| compound | symmetry | theory | remark | total magnetic moment [μB/formula unit] |
|---|---|---|---|---|
| FeSbAsS | P4/nmm | PBEsol | another spin order may be lower | 2.05 |
| orthorhombic Sn$_2$Ga$_5$As$_7$I$_2$ | Imm2, #44 | r2SCAN+rVV10 | - | 0.00 |
| tetragonal AgCo$_2$La | P4/mmm, #123 | r2SCAN | doubtful: the cells may be in different spin or electronic states, so their differences needn't come from the stated change; another spin order may be lower | 1.52 |
| Rb5Ti4O6F9 | C2/m | HSE06 | - | 0.00 |